First-principles data

r²SCAN + SOC predicts that CePdCl₆ [#2] has a spin-orbit-induced spin splitting in the valence band of 0.00 meV, a VB spin-splitting coefficient α of 0.00 eV Å, an energy separation of the spin-split conduction bands of 0.00 meV and a conduction-band spin-splitting coefficient α of 0.00 eV Å.
DFT-r2SCAN gives Ba₃TiSn₂O₉ [#164] (remark: without LO-TO splitting) a top zone-centre optical mode of 749 cm⁻¹.
DFT-r2SCAN predicts that Li₇SbAs₄ [#15] has a volume per atom of 19 Å³ per atom.
DFT-r2SCAN gives SrNiPt [P63/mmc] a reflectivity for light of wavelength 450 nm of 49 %, a reflectivity for light of wavelength 550 nm of 47 %, a reflectivity for light of wavelength 633 nm of 47 % and a reflectivity for light of wavelength 650 nm of 48 %.
DFT-r2SCAN gives a chemically disordered alloy of Ti₃Al₀.₅Si₀.₅C₂ [#194] an E_mix of -0.8 meV atom⁻¹, a symmetric Margules parameter W of -0.018 eV per shared site, a theoretical density of 4.39 g/cm³ and a volume in excess of the Vegard's law prediction of -0.2 %.
HISS predicts that Zr₂OsCo [#166] (remark: not the ground state) has a magnetization M of 0.0 μB/atom.
rVV10 gives neutral antisite Zn on the Sn sublattice in CdSnZn₂O₄ [#6] (relative to the pure elements, supercell of 32 atoms) (remark: doubtful: a label or description may not fit the structure that was computed) a defect formation energy of 0.7 eV.
DFT-r2SCAN gives La₂FeSn₄ [#38] an average Bader volume of La of 24.5 Å^3, an average Bader volume of Fe of 16.3 Å^3 and an average Bader volume of Sn of 31.1 Å^3.
DFT-r2SCAN gives Sr₅MgGa₄ [#123] a K0 of 30 GPa.
PBEsol+DMFT gives Pt₂Ni (100) [#139] (film thickness 4.1 Å) a max. long-lived d moment (PM state) of 0.767 μB and a largest instantaneous d-shell moment m_inst of 1.086 μB.
r²SCAN with HSE06 band edges gives the O self-interstitial in rock-salt SrO a ZPL position for hole capture by a center of charge -2 of 2.79 eV, a Franck–Condon shift for hole capture at charge -2 of 1.34 eV, a mean phonon energy of the q → q + 1 hole-capture transition with q = -2 of 36 meV, a lower limit on the Huang–Rhys factor for hole capture by a center of charge -2 of 37.3, a classical activation barrier to radiationless hole capture at a centre of charge -2 of 0.39 eV and a photoluminescence peak energy for radiative recombination of a valence-band hole with the defect in charge state -2 of 1.45 eV.
DFT-r2SCAN predicts that BaZnAsF [P4/nmm] has a 298 K rms displacement ⟨u_c²⟩^(1/2) of fluorine atoms of 0.115 Å and a 298 K rms displacement ⟨u_⊥c²⟩^(1/2) of fluorine atoms of 0.107 Å.
DFT-PBEsol predicts that Y₂PdCdAl₄ [#38] has a calculated electronic band gap of 0.0 eV.
DFT (LDA) predicts that Ru4NiPdAl4 [Amm2] has a N(E) within ~0.2 eV of EF of 1.095 states/eV per atom.
DFT-r2SCAN gives Mn₂CoGe [#216] a K0 of 128 GPa.
DFT-r2SCAN predicts that Pt₃Bi₂Sb₂ [#14] has a mean Bader effective charge QB of Pt of -0.80 e, a mean Bader effective charge QB of Bi of 0.60 e and a mean Bader effective charge QB of Sb of 0.61 e.
DFT-r2SCAN gives ZrIrBi [#216] a minimum Ir–Bi interatomic distance of 2.79 Å and a minimum Zr–Ir interatomic distance of 2.79 Å.
DFT-r2SCAN predicts that GeSi₁₅ [#1] has an energy spacing of the two uppermost valence bands of 0.00 eV.
DFT-HSE06 predicts that GaAg₃ [#221] (remark: without LO-TO splitting) has a top zone-centre optical mode of 154 cm⁻¹.
PBEsol+DMFT gives Sr₂Cr₃O₅ [#65] a calculated electronic band gap of 2.0 eV.
DFT-r2SCAN gives CuAgSb [F-43m] a volume per atom of 19 Å³ per atom.
DFT-r2SCAN predicts that HfZrO₄ [#2] has a minimum Hf–O interatomic distance of 2.04 Å and a minimum Zr–O interatomic distance of 2.05 Å.
r²SCAN+rVV10 and r²SCAN predicts that SrGa₂Te₄ [#97] has an elastic stiffness C11 of 42.9 GPa, an elastic stiffness C12 of 21.6 GPa, an elastic stiffness C13 of 16.6 GPa, an elastic stiffness C33 of 75.4 GPa, an elastic stiffness C44 of 20.7 GPa and an elastic stiffness C66 of 19.5 GPa.
r²SCAN+rVV10 predicts that Cs₂Sr₃Br₈ [#12] has an electron effective mass mn* (density of states) of 0.42 m_0, a conduction-band effective DOS at 300 K of 6.8e+18 per cm³, an energy separation between the two lowest conduction bands of 0.83 eV, a hole mass of 8.4 m_0, a hole density-of-states effective mass of 8.9 m_0 and a 300 K effective density of valence-band states NV of 6.6e+20 per cm³.
vdW-DF3-opt1 predicts that ScAgGa [#187] has a volume per atom of 18 Å³ per atom.
DFT-r2SCAN gives Dion–Jacobson layered perovskite CsBiNb₂O₇ a highest LO frequency of the IR-active modes of 945 cm⁻¹.
DFT-r2SCAN gives Ti₇Zn₃ [#12] a formation energy from the elements of -0.1 eV per atom.
DFT-r2SCAN predicts that NbRh₅In₄ [#123] has an In 5p electron count per atom (filled states) of 2.0 and a mean energy of the filled indium 5p states measured from the Fermi level of -4.14 eV.
DFT-r2SCAN gives Na₄AlSbO₆ [#5] an energy spacing of the two uppermost valence bands of 0.01 eV.
DFT-r2SCAN gives Hf₅TaFe₄ [#123] an average Bader volume of Hf of 14.4 Å^3, an average Bader volume of Ta of 23.2 Å^3 and an average Bader volume of Fe of 17.2 Å^3.
r²SCAN+rVV10 predicts that monolayer MoSSe (Se side down) on NbSe2 has an unrelaxed work of separation W_sep of 0.310 J/m^2, an interlayer distance of 3.421 Å, a contact work function of 5.755 eV and an E_vac(with sheet) − E_vac(without sheet) of 0.359 eV.
DFT-r2SCAN gives La2Pd4ZnSi3 [P-4m2] an elastic stiffness C11 of 190 GPa, an elastic stiffness C12 of 64.0 GPa, an elastic stiffness C13 of 110 GPa, an elastic stiffness C33 of 165 GPa, an elastic stiffness C44 of 48.8 GPa and an elastic stiffness C66 of 16.2 GPa.